Calculated properties

monoclinic KBi intermetallic (P2$_{1}$/c) | r2SCAN+rVV10 | volumetric mass density 5.15 g cm⁻³ | signed distance to the hull of all other phases (positive above) -24 meV atom⁻¹ | E$_{coh}$ per atom 2.21 eV atom⁻¹
hexagonal lead niobium selenide PbNbSe$_{2}$ (P6$_{3}$/mmc) | r2SCAN+rVV10 | volumetric mass density 7.85 g cm⁻³ | signed distance to the hull of all other phases (positive above) -18 meV atom⁻¹ | E$_{coh}$ per atom 4.66 eV atom⁻¹ | DOS at E$_{F}$ 0.44 per eV per atom
orthorhombic tungsten iridium boride W$_{3}$IrB$_{3}$ (Cmcm) | r²SCAN | volumetric mass density 16.66 g cm⁻³ | signed distance to the hull of all other phases (positive above) 55 meV atom⁻¹ | E$_{coh}$ per atom 7.41 eV atom⁻¹ | DOS at E$_{F}$ 0.47 per eV per atom
orthorhombic potassium phosphide KP (P2$_{1}$2$_{1}$2$_{1}$) | r²SCAN | volumetric mass density 2.08 g cm⁻³ | signed distance to the hull of all other phases (positive above) -7 meV atom⁻¹ | E$_{coh}$ per atom 2.67 eV atom⁻¹
cubic platinum germanide PtGe$_{2}$ (Pa$\bar{3}$) | GGA-PBE | volumetric mass density 9.84 g cm⁻³ | signed distance to the hull of all other phases (positive above) 81 meV atom⁻¹ | E$_{coh}$ per atom 4.60 eV atom⁻¹ | DOS at E$_{F}$ 0.52 per eV per atom
tetragonal Cu$_{3}$Be$_{2}$Zn intermetallic (P4/mmm) | r²SCAN | volumetric mass density 7.21 g cm⁻³ | signed distance to the hull of all other phases (positive above) 9 meV atom⁻¹ | E$_{coh}$ per atom 3.57 eV atom⁻¹ | DOS at E$_{F}$ 0.24 per eV per atom
C14 Al$_{2}$Zr | GGA-PBE | volumetric mass density 4.53 g cm⁻³ | signed distance to the hull of all other phases (positive above) -37 meV atom⁻¹ | E$_{coh}$ per atom 4.89 eV atom⁻¹ | DOS at E$_{F}$ 0.35 per eV per atom; vs expt.: density 4.56 g/cm³ (C14, MgZn2 type Laves phase, calculated from X-ray cell)
rhombohedral scandium tin telluride Sc$_{2}$SnTe (R$\bar{3}$m) | GGA-PBE | volumetric mass density 5.40 g cm⁻³ | signed distance to the hull of all other phases (positive above) 43 meV atom⁻¹ | E$_{coh}$ per atom 4.32 eV atom⁻¹ | DOS at E$_{F}$ 0.253 per eV per atom
tetragonal calcium bismuth hydride Ca$_{2}$BiH$_{2}$ (I4/mmm) | r²SCAN | volumetric mass density 4.93 g cm⁻³ | E$_{coh}$ per atom 3.05 eV atom⁻¹ | DOS at E$_{F}$ 0.122 per eV per atom
rhombohedral ZrTeI (R$\bar{3}$m) | r2SCAN+rVV10 | volumetric mass density 6.14 g cm⁻³ | signed distance to the hull of all other phases (positive above) 71 meV atom⁻¹ | E$_{coh}$ per atom 4.34 eV atom⁻¹ | DOS at E$_{F}$ 0.22 per eV per atom
LuTaO4 (I41/amd) | r²SCAN | volumetric mass density 8.21 g cm⁻³ | signed distance to the hull of all other phases (positive above) 159 meV atom⁻¹; vs expt.: LuTaO4 (phase not stated): density 9.75 g/cm³
hexagonal Fe$_{3}$Mn$_{3}$BAs$_{2}$ (P$\bar{6}$2m) | r²SCAN | volumetric mass density 7.64 g cm⁻³ | E$_{coh}$ per atom 4.21 eV atom⁻¹ | DOS at E$_{F}$ 0.25 per eV per atom
CaPtBe2 (R-3m) | r²SCAN | volumetric mass density 6.77 g cm⁻³ | signed distance to the hull of all other phases (positive above) 97 meV atom⁻¹ | E$_{coh}$ per atom 4.38 eV atom⁻¹ | DOS at E$_{F}$ 0.22 per eV per atom
monoclinic sodium vanadium nitride NaVN$_{2}$ (C2/c) | r2SCAN+rVV10 | volumetric mass density 2.31 g cm⁻³ | E$_{coh}$ per atom 4.66 eV atom⁻¹
hexagonal Pt$_{3}$PbBi$_{4}$ intermetallic (P6$_{3}$/mmc) | r²SCAN | volumetric mass density 11.93 g cm⁻³ | E$_{coh}$ per atom 3.84 eV atom⁻¹ | DOS at E$_{F}$ 0.47 per eV per atom
tetragonal potassium lithium phosphide KLi$_{2}$P$_{2}$ (I4/mmm) | r²SCAN | volumetric mass density 1.96 g cm⁻³ | signed distance to the hull of all other phases (positive above) 85 meV atom⁻¹ | E$_{coh}$ per atom 2.77 eV atom⁻¹ | DOS at E$_{F}$ 0.40 per eV per atom
vacancy-ordered double perovskite HfRb$_{2}$Cl$_{6}$ (Fm$\bar{3}$m) | r2SCAN+rVV10 | volumetric mass density 3.70 g cm⁻³ | signed distance to the hull of all other phases (positive above) -108 meV atom⁻¹ | E$_{coh}$ per atom 4.16 eV atom⁻¹
cubic CdSe (F$\bar{4}$3m) | GGA-PBEsol | volumetric mass density 5.673 g cm⁻³ | mean nearest-neighbor separation 2.630 Å | a 6.074 Å | avg. NN distance at the Cd site (4 neighbors) 2.630 Å; vs expt.: density 5.66 g/cm³ (zinc blende), a = 6.077 Å (zinc blende)
vacancy-ordered double perovskite K2PdCl6 (Fm-3m) | r2SCAN+rVV10 | volumetric mass density 2.97 g cm⁻³ | signed distance to the hull of all other phases (positive above) -117 meV atom⁻¹ | E$_{coh}$ per atom 3.04 eV atom⁻¹
NaNbSi2O7·3H2O (Cc) | r²SCAN | volumetric mass density 2.88 g cm⁻³ | signed distance to the hull of all other phases (positive above) 30 meV atom⁻¹ | E$_{coh}$ per atom 5.00 eV atom⁻¹
monoclinic SeOBr$_{2}$ (Cm) | r2SCAN+D4 | volumetric mass density 3.23 g cm⁻³ | signed distance to the hull of all other phases (positive above) 50 meV atom⁻¹; vs expt.: SeOBr2 (monoclinic, P21): density 3.5 g/cm³
cubic SrTl intermetallic (Pm$\bar{3}$m) | r²SCAN | volumetric mass density 7.22 g cm⁻³ | signed distance to the hull of all other phases (positive above) -59 meV atom⁻¹ | E$_{coh}$ per atom 2.46 eV atom⁻¹ | DOS at E$_{F}$ 0.52 per eV per atom
rhombohedral AsAlNP (R3m) | GGA-PBE | volumetric mass density 3.607 g cm⁻³ | mean nearest-neighbor separation 2.095 Å | a 3.840 Å | unit-cell parameter c 15.89 Å | avg. NN distance at the As site (4 neighbors) 2.257 Å
monoclinic Ti$_{2}$La$_{2}$Ge$_{2}$O$_{11}$ (Cm) | r²SCAN | volumetric mass density 5.83 g cm⁻³ | signed distance to the hull of all other phases (positive above) 55 meV atom⁻¹ | E$_{coh}$ per atom 6.25 eV atom⁻¹
rhombohedral ordered Cs$_{0.5}$Rb$_{0.5}$Au (R$\bar{3}$m) | GGA-PBE | volumetric mass density 5.28 g cm⁻³ | E$_{coh}$ per atom 2.18 eV atom⁻¹
FeRhReO6 (P-421m) | r2SCAN+rVV10 | volumetric mass density 7.77 g cm⁻³ | E$_{coh}$ per atom 5.52 eV atom⁻¹
monoclinic protactinium nitride PaN$_{2}$ (C2/m) | r²SCAN | volumetric mass density 10.85 g cm⁻³ | signed distance to the hull of all other phases (positive above) 41 meV atom⁻¹ | E$_{coh}$ per atom 7.00 eV atom⁻¹
hexagonal iron tungsten nitride FeWN$_{2}$ (P6$_{3}$/mmc) | r²SCAN | volumetric mass density 11.32 g cm⁻³ | signed distance to the hull of all other phases (positive above) -13 meV atom⁻¹ | E$_{coh}$ per atom 5.96 eV atom⁻¹
Ca5La3As6 (R3) | r²SCAN | volumetric mass density 4.72 g cm⁻³ | signed distance to the hull of all other phases (positive above) 48 meV atom⁻¹ | E$_{coh}$ per atom 4.31 eV atom⁻¹ | DOS at E$_{F}$ 0.64 per eV per atom
GdMn2H6 (F-43m) | r²SCAN | volumetric mass density 6.04 g cm⁻³ | signed distance to the hull of all other phases (positive above) -30 meV atom⁻¹ | E$_{coh}$ per atom 3.08 eV atom⁻¹
Sr2TeCl2 (P-3m1) | r2SCAN+rVV10 | volumetric mass density 3.93 g cm⁻³ | signed distance to the hull of all other phases (positive above) 16 meV atom⁻¹ | E$_{coh}$ per atom 4.36 eV atom⁻¹
SrHgSi (P63/mmc) | r²SCAN | volumetric mass density 6.68 g cm⁻³ | signed distance to the hull of all other phases (positive above) 11 meV atom⁻¹ | E$_{coh}$ per atom 2.80 eV atom⁻¹ | DOS at E$_{F}$ 0.19 per eV per atom